baddeleyite (zirconia), pair made of Al at the Zr position and Y at the Zr position | r2SCAN (remark: the host may rearrange around Al_Zr–Y_Zr(0)) | metastable (0/-) defect level above the top of the valence band: 0.81 eV